{"formula": "BaCaAg2P2", "sg": "P-3m1", "xc": "DFT (r2SCAN)", "splitting of the top two valence bands [eV]": 0.00}
{"formula": "PbTe3", "sg": "I4/mmm", "xc": "r²SCAN+rVV10", "atomic volume [A^3/atom]": 32.9}
{"formula": "Cu2GeSe4", "sg": "I-42m", "xc": "DFT (r2SCAN)", "shear modulus of elasticity [GPa]": 11.5, "Young's modulus E [GPa]": 31.6, "Poisson's ratio σ": 0.37, "density [g/cm^3]": 5.42, "bulk modulus of elasticity [GPa]": 37.9, "universal anisotropy factor AU": 2.1}
{"formula": "HP-bismuth(III) oxide", "case": "(0001)-plane biaxial strain: -1.6%", "experiment": "unstrained Bi2O3 (monoclinic, P21/c): refractive index 2.45 (at 589 nm, only one index listed)", "xc": "r²SCAN+D4", "average high-frequency dielectric constant": 6.609, "static refractive index n(0) averaged over directions": 2.571, "double refraction (ne − no)": 0.021}
{"formula": "Au4Bi3Sb", "sg": "Pm-3m", "xc": "r²SCAN+rVV10", "calculated band-gap energy [eV]": 0.00}
{"formula": "VCoGe", "sg": "F-43m", "xc": "DFT (LDA)", "min. optical phonon freq. at Γ (imag. as negative) [cm⁻¹]": 262.6}
{"formula": "PtHfO4", "sg": "Cmmm", "xc": "hybrid DFT (HSE06)", "calculated min. direct gap [eV]": 2.22}
{"formula": "La3Sn2O", "sg": "Pnma", "xc": "DFT (r2SCAN)", "elastic constant C11 [GPa]": 78.9, "elastic constant C12 [GPa]": 45.6, "elastic constant C13 [GPa]": 29.0, "elastic constant C22 [GPa]": 79.8, "elastic constant C23 [GPa]": 39.6, "elastic constant C33 [GPa]": 86.1}
{"formula": "RbCeAuTe3", "sg": "Cmcm", "xc": "r²SCAN+rVV10 shifted to the HSE06 gap", "refractive index at 589 nm for light polarized along a": 3.18, "index of refraction for b-polarized light (589 nm)": 3.01, "refractive index along the c axis at 589 nm": 2.73}
{"formula": "KCu(HSeO3)2Cl", "sg": "P2/c", "xc": "DFT (r2SCAN)", "mh* along b [m_0]": 0.78}
{"formula": "SiN2", "sg": "Pa-3", "xc": "r²SCAN shifted to the HSE06 gap", "threshold energy for direct absorption of 10 per micrometer [eV]": 7.67, "α_dir(589 nm) [per μm]": 0.00, "ideal PCE at 0.5 μm absorber thickness (direct transitions only) [%]": 0.0}
{"formula": "LaInPO", "sg": "R-3m", "xc": "DFT (r2SCAN)", "energy above the convex hull [meV per atom]": 0.0, "cohesive energy Ec [eV atom⁻¹]": 5.19, "density [g/cm^3]": 5.66}
{"formula": "chalcopyrite GaAlP2", "case": "substitutional C impurity at the P site (C_P), optimal growth conditions for forming the defect", "xc": "r²SCAN with HSE06 band edges", "formation energy at the VBM for charge state 0 [eV]": 2.33, "formation energy at the VBM for charge state -1 [eV]": 2.41}
{"formula": "Y2NiIr2", "sg": "Immm", "xc": "DFT (r2SCAN)", "shear modulus of elasticity [GPa]": 42.1, "Young's modulus E [GPa]": 115, "Poisson's ratio σ": 0.37, "density [g/cm^3]": 10.8, "bulk modulus of elasticity [GPa]": 144, "universal anisotropy factor AU": 0.96}
{"formula": "Pd12CuAl3", "sg": "P4/mmm", "xc": "DFT (r2SCAN)", "unscreened intraband plasma energy [eV]": 4.22, "lowest bare plasma energy over all polarisations [eV]": 3.94, "plasmonic figure of merit −ε′/ε″ at 633 nm": 0.37, "solar absorptivity of the opaque material [%]": 33, "light transmittance τv of a 10 nm layer [%]": 22, "bandwidth of hyperbolic dispersion [eV]": 0.00}
{"formula": "Mg4Co7P6", "sg": "Im-3m", "xc": "DFT (r2SCAN)", "electric field gradient (EFG) Vzz at magnesium nuclei [×10²¹ V/m²]": 2.79, "asymmetry parameter η of the Mg EFG tensor": 0.00, "magnitude of e²qQ/h at the Mg site [MHz]": 13.4, "highest nuclear quadrupole resonance frequency of magnesium [MHz]": 4.02, "electric field gradient (EFG) Vzz at phosphorus nuclei [×10²¹ V/m²]": 0.26, "asymmetry parameter η of the P EFG tensor": 0.00}
{"formula": "C16H16O2S", "sg": "P-1", "xc": "hybrid DFT (HSE06)", "calculated min. direct gap [eV]": 3.49, "bandgap calculated with spin–orbit coupling (SOC) [eV]": 3.43}
{"formula": "rock-salt rubidium fluoride", "sg": "Fm-3m", "xc": "DFT (r2SCAN)", "mean phonon frequency ⟨ω⟩ for Rb atoms [cm⁻¹]": 86, "mean phonon frequency ⟨ω⟩ for F atoms [cm⁻¹]": 175}
{"formula": "BaCu2F7", "sg": "C2/c", "case": "T = 300 K", "xc": "DFT (r2SCAN)", "phonon frequency below which 50% of the heat is carried for a grain size of 100 nm [cm⁻¹]": 51, "phonon frequency below which 90% of the heat is carried for a grain size of 100 nm [cm⁻¹]": 161}
{"formula": "AgHg2AlTe4", "sg": "I-42m", "case": "Te monovacancy (V_Te), optimal growth conditions for forming the defect", "xc": "r²SCAN+rVV10 with HSE06 band edges", "defect formation energy with EF halfway between the VBM and CBM [eV]": 1.39}
{"formula": "C6H4CuN5", "sg": "P-1", "xc": "r²SCAN + spin-orbit coupling", "remark": "The holes are so heavy that they may hop rather than move in bands, which the calculation assumes", "Seebeck coefficient at zero doping and T = 900 K [μV K⁻¹]": -175}
{"formula": "Sc6S5", "sg": "C2/m", "xc": "DFT (r2SCAN)", "energy width of the hyperbolic regime [eV]": 0.00, "chroma": 10, "CIE L*": 83, "a* value": 3, "yellowness (b*)": 9, "smallest principal plasma frequency ħω_p [eV]": 2.40}
{"formula": "Mn4Rh8Ga3Ge", "sg": "R-3m", "xc": "DFT (r2SCAN)", "E_f [eV atom⁻¹]": -0.68}
{"formula": "BeZnSeTe", "sg": "P3m1", "case": "at 0.5 GPa", "xc": "PET-OMat-S (machine-learned potential)", "directionally averaged lattice thermal conductivity κL at 300 K [W/(m·K)]": 17.68, "κL (⊥ c, 300 K) [W/(m·K)]": 19.34, "lattice thermal conductivity κL along c at 300 K [W/(m·K)]": 14.37, "average lattice thermal conductivity of the isotopically pure crystal at 300 K [W/(m·K)]": 19.13}
{"formula": "LaCoH6", "sg": "R-3m", "xc": "DFT (r2SCAN)", "energy above the convex hull [meV per atom]": 0.0, "cohesive energy Ec [eV atom⁻¹]": 3.30, "density [g/cm^3]": 5.02}
{"formula": "TmMg(110) [Pm-3m]/Cs2ZrCl6(110) [Fm-3m] stack", "xc": "r²SCAN+rVV10", "shortest interfacial contact distance [Å]": 2.60, "interface dipole potential step ΔV [eV]": 0.35}
{"formula": "RbNaS", "sg": "P4/nmm", "case": "holes", "xc": "r²SCAN + spin-orbit coupling", "maximum PF/τ at 300 K [×10¹⁰ W/(m K² s)]": 9.1, "maximum PF/τ at 600 K [×10¹⁰ W/(m K² s)]": 24, "maximum PF/τ at 900 K [×10¹⁰ W/(m K² s)]": 33}
{"formula": "tetragonal sodium thioantimonate", "sg": "P-421c", "xc": "DFT (r2SCAN)", "electron band mass [m_0]": 1.10}
{"formula": "Fr5PaSe5", "sg": "C2/m", "xc": "r²SCAN+rVV10", "calculated band-gap energy [eV]": 1.61}
{"formula": "Tl2Mo2O7", "sg": "P-1", "xc": "DFT (r2SCAN)", "energy above the convex hull [meV per atom]": 0.0, "cohesive energy Ec [eV atom⁻¹]": 5.05, "density [g/cm^3]": 6.33, "spin-orbit-corrected formation energy per atom [eV atom⁻¹]": -1.809}
{"formula": "tristrontium aluminate", "sg": "I4/mmm", "xc": "DFT (r2SCAN)", "shear modulus of elasticity [GPa]": 76, "Young's modulus E [GPa]": 191}
{"formula": "Nb2MoFe", "sg": "P4/mmm", "xc": "DFT (r2SCAN)", "bulk elastic modulus [GPa]": 189}